Formula; Symmetry; Case; Functional; Remark; Result
Ni4Ge3Si; P21/m; -; r²SCAN; -; K0 156 GPa
ScAg3; Pm-3n, cubic; -; r²SCAN; -; "distance between nearest silver atoms 2.63 Å; closest Sc–Ag contact distance 2.94 Å"
HfPd6Pt; P4/mmm, tetragonal; -; r²SCAN; metallic, and in good metals electrons carry most of the heat; "ratio of bulk modulus to shear modulus 3.00; longitudinal speed of sound 4.58 km s⁻¹; vt 2.20 km s⁻¹; average acoustic velocity 2.47 km s⁻¹; Debye characteristic temperature 295 K; minimum phonon thermal conductivity 0.81 W m⁻¹ K⁻¹"
Y2As; P4/nmm; -; PET-MAD-S 1.6 (machine-learned potential); -; "C44 48.60 GPa; Hill-averaged Poisson ratio 0.220; longitudinal sound velocity vl (polycrystalline) 4.680 km s⁻¹; polycrystalline shear wave velocity 2.803 km s⁻¹; Debye temperature from elastic wave velocities 315.4 K"
LaIr2O6; P-31m; -; r²SCAN; -; "ρ_calc 8.38 g/cm³; energy relative to competing phases 56 meV per atom; cohesive energy per atom 5.57 eV/atom"
InxAl1−xP (x = 0.625)/GaAs heterojunction grown on GaAs(001); -; -; HSE06+SOC; -; "conduction band offset of the second layer with respect to the first layer -0.282 eV; valence band offset of the first layer with respect to the second layer -0.599 eV; calculated band gap of the first layer 2.19 eV; calculated band gap of the second layer 1.30 eV"
TmOI; P4/nmm; -; r2SCAN+rVV10; -; "electron occupation of the 5d subshell per thulium atom 1.4; Tm 5d-band center vs. VBM (occupied states) -3.44 eV; electron occupation of the 2p subshell per oxygen atom 4.9; O 2p-band center vs. VBM (occupied states) -3.23 eV; electron occupation of the 5p subshell per iodine atom 5.3; I 5p-band center vs. VBM (occupied states) -1.62 eV"
Rb3Ca2H7; I4/mmm, tetragonal; -; HSE06; -; "calculated Eg^dir 4.36 eV; calculated band gap including spin-orbit coupling 4.36 eV"
Y4SiSe2S; P2/m, monoclinic; -; r²SCAN; -; "ratio of absorption cross-section to particle volume for a small sphere suspended in water at wavelengths of 400 to 700 nm 19 μm²/μm³; ratio of absorption cross-section to particle volume for a small sphere suspended in water at wavelengths of 700 to 1350 nm 18 μm²/μm³"
BiInO3; R3c, rhombohedral; -; r²SCAN; -; "average frequency weighted by the Bi partial VDOS 101 cm-1; average frequency weighted by the In partial VDOS 173 cm-1; average frequency weighted by the O partial VDOS 374 cm-1"
La4AgCu6S10; P-1, triclinic; -; r²SCAN; -; "electron occupation of the 4d subshell per silver atom 9.8; band center ε_4d − EF of occupied Ag states -3.63 eV; electron occupation of the 5d subshell per lanthanum atom 1.8; electron occupation of the 4f subshell per lanthanum atom 0.2; band center ε_4f − EF of occupied La states -1.77 eV; electron occupation of the 3d subshell per copper atom 9.7"
La2ZnSi3; P-6m2, hexagonal; -; r²SCAN; -; enthalpy of formation -0.76 eV/atom
PdCrSnO6; P4_2nm, tetragonal; temp. 300 K; r²SCAN; -; "lattice thermal conductivity along the a axis within a single 100 nm grain 10 W m⁻¹ K⁻¹; intragranular κ_lat along the b axis (grain size 100 nm) 10 W m⁻¹ K⁻¹; c-axis κph within one 100 nm crystallite 9.0 W m⁻¹ K⁻¹"
ZnWO3F2; Cmcm, orthorhombic; chlorine dopant on an oxygen site, 8f site, fractional coordinates 0, 0.16, 0.11; r2SCAN with HSE06 band edges; -; "ZPL (h⁺ capture at q = 0) 3.83 eV; relaxation energy E_rel (hole capture, initial charge 0) 1.03 eV; avg. phonon energy (h⁺ capture at q = 0) 88 meV; classical barrier height Eb for nonradiative h⁺ capture at q = 0 1.92 eV; PL peak position for radiative hole capture by the 0 charge state 2.81 eV; luminescence band width at 300 K for capture of a hole by the defect with charge 0 0.73 eV"
ZrPt2S5Se; P3m1, trigonal; -; rVV10; -; lowest q = 0 optical phonon frequency ν_opt (minus sign if imaginary) 28.09 cm-1
rutile IrO2; -; (100)-oriented surface, 4.5 Å thick layer; LDA; doubtful: it includes the strain energy of another functional's geometry; surface energy 2.61 J/m^2